DFT results

## Sc2AsTe in P63/mmc, -2% biaxial strain in the (0001) plane
DFT-r2SCAN results
strain along the (0001) plane normal: 1.543 %

## Cd$_{4}$ZnS$_{4}$Se in R3m, (0001) biaxial strain, ε = +1.2%
DFT-r2SCAN results
strain along the (0001) plane normal: -1.007 %

## GeSi$_{10}$C in P3m1, (0001) biaxial strain, ε = -2%
DFT-r2SCAN results
strain along the (0001) plane normal: 0.813 %

## Nb2RuCo3 in R-3m, +3% biaxial strain in the (0001) plane
DFT-r2SCAN results
strain along the (0001) plane normal: -2.437 %

## MgCd$_{2}$ZnTe$_{4}$ in R3m, (0001) biaxial strain, ε = -0.75%
DFT-r2SCAN results
strain along the (0001) plane normal: 0.577 %

## Al$_{3}$B$_{3}$N$_{3}$SbP$_{2}$ in P31m, (0001) biaxial strain, ε = +0.75%
DFT-HSE06 results
strain along the (0001) plane normal: -0.200 %